Simulation summary

With hybrid DFT (HSE06), we obtain for a random solid solution of BAs₁₋ₓNₓ (x = 0.031) (F4̄3m) a X-point conduction-band edge relative to the top of the valence band of 2.12 eV.